DFT results

Ti6NbMoC4 (R3m); HSE06; cell volume (hexagonal axes) 464.5 Å³; number of atoms in the cell 36; volume per atom 12.90 Å³
LaNaOTe (P4/nmm); r2SCAN+D3(BJ)-ATM; cell volume 189.3 Å³; number of formula units Z 2
Ta2VC2Si (I4mm); MACE-MPA-0 (machine-learned potential); cell volume (12 atoms) 156.1 Å³; volume per atom 13.01 Å³
Co5Fe (Cmmm); PET-OMat-S (machine-learned potential); cell volume (Z = 2) 132.2 Å³
CdIrF6 (R-3); r²SCAN; cell volume (hexagonal axes) 335.1 Å³; number of atoms in the cell 24; volume per atom 13.96 Å³
CuAl (P3m1); optB86b-vdW; cell volume 55.11 Å³; number of atoms in the cell 4; volume per atom 13.78 Å³
calcium metaborate (Pbcn); r²SCAN; cell volume 307.7 Å³; number of atoms in the cell 28
K5Lu6VO13 (P-6m2); r2SCAN+U; cell volume 365.5 Å³; number of atoms in the cell 25
ScInTe3 (Pnma); r2SCAN+rVV10; cell volume 660.6 Å³; number of formula units Z 4; volume per atom 33.03 Å³
Sr2SiGeF2 (Cm); r²SCAN; cell volume 245.9 Å³; number of formula units Z 2
C4H8MoNO3S2 (P21); r2SCAN+rVV10; cell volume 868.7 Å³; number of atoms in the cell 76
ZrCuSiAs (P4/nmm); r2SCAN+rVV10; cell volume (8 atoms) 128.2 Å³; volume per atom 16.02 Å³
Nb4Cu3 (P6/mmm); PBEsol; cell volume (7 atoms) 104.1 Å³; volume per atom 14.87 Å³
CsKSbH (P3m1); BEEF-vdW; cell volume 168.1 Å³; number of formula units Z 1
NaClO3 (P213); r²SCAN; cell volume (20 atoms) 279.6 Å³
cubic Sr2NiWO6 (Fm-3m); SevenNet-l3i5 (machine-learned potential); cell volume (Z = 4) 514.3 Å³